Crystal, Symmetry, Case, Functional, Remark, Result, lab value
cubic CaYAuAg(110) slab, No. 216, thickness t = 7.6 Å, PBEsol, doubtful, electronic DOS in a window of about ±0.2 eV centered on the Fermi energy 0.758 states/eV per atom, -
rhombohedral Ba2AuCu, No. 160, uniaxial strain ε = -1.2% along [1-100], TM, -, electronic DOS in a window of about ±0.2 eV centered on the Fermi energy 0.708 states/eV per atom; ⟨v_F⟩ 3.354 10⁵ m/s, -
tetragonal Fe6GaMg, No. 123, -, PBEsol, -, electronic DOS in a window of about ±0.2 eV centered on the Fermi energy 0.694 states/eV per atom; spin polarisation near the Fermi level -21.45 %; shear modulus (VRH average) 54.83 GPa; VRH-averaged elastic modulus E 146.6 GPa; elastic stiffness c11 166.7 GPa; elastic stiffness c12 139.2 GPa, -
hexagonal MoNiCu(11-20) slab, No. 187, thickness t = 10.2 Å, r2SCAN, -, electronic DOS in a window of about ±0.2 eV centered on the Fermi energy 0.968 states/eV per atom, -
BaPbNCl, Pmm2, at 4.5 GPa, r2SCAN, -, electronic DOS in a window of about ±0.2 eV centered on the Fermi energy 0.216 states/eV per atom; ⟨v_F⟩ 4.309 10⁵ m/s, -
hexagonal ZrAuSn, No. 187, -, r2SCAN, -, electronic DOS in a window of about ±0.2 eV centered on the Fermi energy 0.518 states/eV per atom; energy relative to the Pnma phase 24.98 meV per atom, -
tetragonal Y2CuO2, No. 139, -, LDA, -, electronic DOS in a window of about ±0.2 eV centered on the Fermi energy 0.227 states/eV per atom, -
MgHfPd2, Cmmm, -, r2SCAN, -, electronic DOS in a window of about ±0.2 eV centered on the Fermi energy 0.493 states/eV per atom, -
cubic TiRuCu4, No. 216, lattice parameters set to TiAgCu4 values, r2SCAN-L, -, electronic DOS in a window of about ±0.2 eV centered on the Fermi energy 1.101 states/eV per atom, -
orthorhombic Au3Si, No. 65, -, r2SCAN+SOC, -, electronic DOS in a window of about ±0.2 eV centered on the Fermi energy 0.418 states/eV per atom; ⟨v_F⟩ 7.417 10⁵ m/s, -
monoclinic NbWMo(110) slab, No. 12, thickness t = 7.8 Å, HISS+SOC, -, electronic DOS in a window of about ±0.2 eV centered on the Fermi energy 0.588 states/eV per atom, -
rhombohedral Hf2AlC, No. 166, lattice parameters set to Hf2GaC values, PBEsol, -, electronic DOS in a window of about ±0.2 eV centered on the Fermi energy 0.281 states/eV per atom; ⟨v_F⟩ 5.903 10⁵ m/s, -
cubic In, No. 225, -, optPBE-vdW, -, electronic DOS in a window of about ±0.2 eV centered on the Fermi energy 0.449 states/eV per atom; ⟨v_F⟩ 13.91 10⁵ m/s; energy relative to the I4/mmm phase -0.54 meV per atom, -
rhombohedral ZrNiSi4, No. 166, -, LDA, -, electronic DOS in a window of about ±0.2 eV centered on the Fermi energy 0.275 states/eV per atom, -
orthorhombic MoP2, No. 36, P = 12 GPa, HSE06, -, electronic DOS in a window of about ±0.2 eV centered on the Fermi energy 0.109 states/eV per atom, -
Ta2N, P-31m, "(11-20) surface, 7.9 Å film", PBEsol, -, electronic DOS in a window of about ±0.2 eV centered on the Fermi energy 0.555 states/eV per atom, -
tetragonal Mg2Zr2Ti(110) slab, No. 139, thickness t = 6.4 Å, r2SCAN+D3(BJ)-ATM, -, electronic DOS in a window of about ±0.2 eV centered on the Fermi energy 1.256 states/eV per atom, -
monoclinic La2Ag3Cu, No. 8, -, r2SCAN, -, "electronic DOS in a window of about ±0.2 eV centered on the Fermi energy 0.742 states/eV per atom; orientationally averaged unscreened plasma frequency 3.945 eV; product of resistivity and electron mean free path, averaged over directions 14.66 10⁻¹⁶ Ω m²", -
Au, Fm-3m, -, LDA, -, electronic DOS in a window of about ±0.2 eV centered on the Fermi energy 0.282 states/eV per atom; ⟨v_F⟩ 13.46 10⁵ m/s, -
KPt2As2, I4/mmm, -, r2SCAN, -, "electronic DOS in a window of about ±0.2 eV centered on the Fermi energy 0.434 states/eV per atom; orientationally averaged unscreened plasma frequency 5.155 eV; basal-plane Drude plasma energy ħω_p 6.243 eV; bare c-axis plasma frequency ω_p,c 1.325 eV; product of resistivity and electron mean free path, averaged over directions 13.85 10⁻¹⁶ Ω m²; basal-plane ρλ 9.450 10⁻¹⁶ Ω m²", -
tetragonal CoCu3Al4(110) slab, No. 123, thickness t = 8.2 Å, r2SCAN+rVV10, -, electronic DOS in a window of about ±0.2 eV centered on the Fermi energy 0.275 states/eV per atom; spin polarisation near the Fermi level 4.90 %; highest spin magnetic moment among all atomic sites 1.251 μB, -
tetragonal Pd2AuAl, No. 123, -, HSE06, -, electronic DOS in a window of about ±0.2 eV centered on the Fermi energy 0.241 states/eV per atom; ⟨v_F⟩ 9.823 10⁵ m/s; shear modulus (VRH average) 48.25 GPa; VRH-averaged elastic modulus E 131.4 GPa; elastic stiffness c11 203.9 GPa; elastic stiffness c12 126.4 GPa, -
trigonal Sc2HfCu2, No. 164, lattice parameters set to Sc2HfIr2 values, LDA, -, electronic DOS in a window of about ±0.2 eV centered on the Fermi energy 1.224 states/eV per atom, -
PtNiGa, P63/mmc, -, rev-vdW-DF2, "doubtful: the average over energy may be far from the value at the Fermi level itself, and can even change the other way", electronic DOS in a window of about ±0.2 eV centered on the Fermi energy 0.389 states/eV per atom, -
tetragonal Mg3Sc2Ru, No. 123, -, HSE06, -, electronic DOS in a window of about ±0.2 eV centered on the Fermi energy 0.361 states/eV per atom, -
La3NiSi3, Imm2, -, HSE06, -, electronic DOS in a window of about ±0.2 eV centered on the Fermi energy 0.603 states/eV per atom, -
monoclinic TiAl2, No. 11, -, PBEsol, doubtful: it relaxed to a cell whose proportions differ from the given one's by over 8%, "electronic DOS in a window of about ±0.2 eV centered on the Fermi energy 0.718 states/eV per atom; orientationally averaged unscreened plasma frequency 3.636 eV; product of resistivity and electron mean free path, averaged over directions 13.36 10⁻¹⁶ Ω m²", -
Sc6RuTe2, P-62m, -2.25% uniaxial strain along [1-100], r2SCAN, "doubtful: the cells may differ in a second way, such as a distortion that only some of them made, so their differences needn't come from the stated change", electronic DOS in a window of about ±0.2 eV centered on the Fermi energy 0.869 states/eV per atom, -
Ti2Co, I4/mmm, at 2 GPa, HISS, -, electronic DOS in a window of about ±0.2 eV centered on the Fermi energy 0.480 states/eV per atom; spin polarisation near the Fermi level 23.85 %; highest spin magnetic moment among all atomic sites 1.687 μB, -
tetragonal ZrPt2Si2, No. 139, -, r2SCAN, -, electronic DOS in a window of about ±0.2 eV centered on the Fermi energy 0.614 states/eV per atom, -
L12 CrPt3, Pm-3m, -, BEEF-vdW, -, electronic DOS in a window of about ±0.2 eV centered on the Fermi energy 1.359 states/eV per atom; spin polarisation near the Fermi level 54.07 %; highest spin magnetic moment among all atomic sites 2.889 μB, "ordered moment = 2.22 μB (for Cr, 300 K, ordered alloy)"
tetragonal La3Hg2, No. 139, -, WC, -, electronic DOS in a window of about ±0.2 eV centered on the Fermi energy 1.353 states/eV per atom, -